Calculated properties

Mn₃As₂ (space group C2/m) / r2SCAN / ρ 6.12 g/cm^3
Ca₈As₅P (space group I4̄) / r²SCAN+rVV10 / lightness (L*) 53 / redness (a*) -2 / CIELAB b* -19 / CIE 1976 a,b chroma 19
Rb2Sc2F4Br3Cl (space group I4mm), -1.5% biaxial strain in the (001) plane / r2SCAN / total (electronic + ionic) dielectric constant 6.9
α-Pt₂Si (100)/orthorhombic ZnSiN₂ (100) interface / r²SCAN+rVV10 (remark: this method failed a lab check: work of separation) / work of separation 2.14 J/m2
DyCuOSe (space group P4/nmm) / r2SCAN / average Bader charge of Dy 2.10 e / average Bader charge of Cu 0.35 e / average Bader charge of O -1.39 e / average Bader charge of Se -1.07 e
W₂SiSe₄S₂ (space group P3̄m1) / r²SCAN+rVV10 / formation energy -0.63 eV atom⁻¹
FeZrF₆ (space group P1̄) / r²SCAN+U (remark: without LO-TO splitting) / maximum zone-center phonon frequency (no LO-TO splitting) 634 cm⁻¹
amorphous Si0.6Sc0.4O1.8 on GaN / r²SCAN with hybrid band edges (remark: a learned potential made the glass) / VBO (barrier for holes from GaN into Si₀.₆Sc₀.₄O₁.₈) 1.475 eV
Ba₃CuTi₂O₈ (space group C2/m) / r²SCAN+U / E_hull 64 meV atom⁻¹ / ρ 5.30 g/cm^3
Ba₅RhBr₅ (space group C2/m) / r²SCAN+rVV10 / effective mass of electrons 3.20 m_0
D023-ZrGa3 (space group I4/mmm), (116) surface / LDA / surface energy per unit area 1.45 J/m2
fcc Ir (space group Fm-3m) / MS2 / average DOS within approximately ±0.2 eV of the Fermi level 0.900 states/eV per atom / ⟨v_F⟩ 7.957 10⁵ m/s
Ti₂W₁₀Al₃Cu (space group Fmm2) / PBEsol+DMFT / largest paramagnetic-state d-shell local moment at long times 0.115 μ_B / highest instantaneous on-site magnetic moment of the d electrons 1.597 μ_B / mass enhancement m*/m 1.030
Li2CuO2F (space group C2/m) / r2SCAN / magnetic moment per atom 0.00 Bohr magnetons per atom
Sc₄Au₃Sn (space group R3̄m) / r2SCAN / nearest-neighbour bond length d(Sc–Au) 2.78 angstrom / nearest-neighbour bond length d(Sc–Sn) 3.00 angstrom
C₁₄H₁₆N₂O₆Zn (space group P2₁/c) / r²SCAN+rVV10 / bulk modulus 22 GPa